Simulation summary

[PET-MAD-S 1.6 (machine-learned potential)] Hf2N2O (space group Cmc21, No. 36): cell volume V (Z = 4) = 407.0 Å³
[r2SCAN] CdScSbTe (space group R3m, No. 160): cell volume V (hexagonal axes) = 426.5 Å³, number of formula units Z = 3
[LDA] YSc2AlN4 (space group I-4m2, No. 119): cell volume V (16 atoms) = 179.8 Å³, volume per atom = 11.24 Å³
[r2SCAN] Sn2Si3Ge3 (space group Pm): cell volume V = 195.4 Å³, number of atoms in the cell = 8, volume per atom = 24.42 Å³
[r2SCAN+rVV10] Bi2ZnZrO6 (space group P21/c, No. 14): cell volume V (Z = 8) = 1137 Å³
[PBEsol+D3(BJ)] CdN2F2 (space group C2/m): cell volume V = 144.6 Å³, number of atoms in the cell = 10, volume per atom = 14.46 Å³
[PET-MAD-S 1.6 (machine-learned potential)] Nb2Rh3 (space group Immm, No. 71): cell volume V = 154.3 Å³, number of formula units Z = 2
[PET-MAD-S 1.6 (machine-learned potential)] In2B4PSb5 (space group P3m1, No. 156): cell volume V (12 atoms) = 264.5 Å³
[r2SCAN+rVV10] Rb2SmErS4 (space group P2/m, No. 10): cell volume V = 217.9 Å³, number of formula units Z = 1
[PET-OMat-S (machine-learned potential)] LaGd5PtMg2 (space group Amm2, No. 38): cell volume V (Z = 2) = 538.3 Å³, volume per atom = 29.91 Å³
[HSE06] LaPdSi (space group I41md, No. 109): cell volume V = 267.5 Å³, number of formula units Z = 4
[r2SCAN+rVV10] SiPN3 (space group P21, No. 4): cell volume V = 111.1 Å³, number of formula units Z = 2
[r2SCAN] ScTaGe (space group P-62m, No. 189): cell volume V (Z = 3) = 168.8 Å³
[r2SCAN] GaAlIn2PAs3 (space group Pmm2, No. 25): cell volume V = 198.6 Å³, number of formula units Z = 1
[PBEsol0] CaAuAs (space group Cmcm, No. 63): cell volume V (12 atoms) = 260.4 Å³, volume per atom = 21.70 Å³
[r2SCAN] ZrNb3Al2C2 (space group P3m1, No. 156): cell volume V = 121.3 Å³, number of formula units Z = 1